Calculated properties

Compound, Symmetry, System, Functional, net magnetic moment of the simulation cell (spin only) [μB], Maximum local spin moment [μB]
Cd2HgS2Te, I-4m2, "Sb incorporated on the Te sublattice, site fraction 1/5", DD-r2SCANH, 3, 0.591